Computed values

Sr₂Zr₇O₁₆ in R3̄, at 600 kelvin | r2SCAN meta-GGA | median mean free path of heat carriers: 17 nm | median group velocity of heat-carrying phonons: 3.7 km/s | median heat-carrier lifetime: 4.1 ps
BaVN2 in Cmce, at 600 K | r2SCAN meta-GGA | median mean free path of heat carriers: 3.3 nm | median group velocity of heat-carrying phonons: 2.5 km/s | median heat-carrier lifetime: 2.2 ps
Ca₅Ge₂P₆ in Pbam, at 300 kelvin | r2SCAN meta-GGA | median mean free path of heat carriers: 20 nm | median group velocity of heat-carrying phonons: 2.9 km/s | median heat-carrier lifetime: 6.8 ps
shcherbinaite (vanadium(V) oxide), at 300 kelvin | r2SCAN+rVV10 | median mean free path of heat carriers: 15 nm | median group velocity of heat-carrying phonons: 3.3 km/s | median heat-carrier lifetime: 4.7 ps
MgF2 in I41/amd, at 600 K | r2SCAN meta-GGA | median mean free path of heat carriers: 6.3 nm | median group velocity of heat-carrying phonons: 3.3 km/s | median heat-carrier lifetime: 1.8 ps
LiInF4 in Pbcn, at 300 K | r2SCAN meta-GGA | median mean free path of heat carriers: 16 nm | median group velocity of heat-carrying phonons: 2.3 km/s | median heat-carrier lifetime: 6.4 ps
Mn₂VO₃(PO₄) in Cm, at 300 kelvin | r2SCAN+U | median mean free path of heat carriers: 13 nm | median group velocity of heat-carrying phonons: 3.1 km/s | median heat-carrier lifetime: 3.6 ps
InGeIrO6 in P-31c, at 600 K | r2SCAN meta-GGA | median mean free path of heat carriers: 27 nm | median group velocity of heat-carrying phonons: 2.9 km/s | median heat-carrier lifetime: 8.9 ps
Ca₂TiSn₂O₈ in C2/m, at 300 kelvin | r2SCAN meta-GGA | median mean free path of heat carriers: 54 nm | median group velocity of heat-carrying phonons: 3.4 km/s | median heat-carrier lifetime: 15 ps
BaSrMgSbAs in Cmc2₁, at 600 kelvin | r2SCAN+rVV10 | median mean free path of heat carriers: 11 nm | median group velocity of heat-carrying phonons: 1.8 km/s | median heat-carrier lifetime: 5.8 ps
Mg₂SnGeP₄ in I4̄, at 600 kelvin | r2SCAN meta-GGA | median mean free path of heat carriers: 92 nm | median group velocity of heat-carrying phonons: 2.9 km/s | median heat-carrier lifetime: 28 ps
Sr₂BN₂F in Pnma, at 300 kelvin | r2SCAN meta-GGA | median mean free path of heat carriers: 17 nm | median group velocity of heat-carrying phonons: 2.4 km/s | median heat-carrier lifetime: 7.0 ps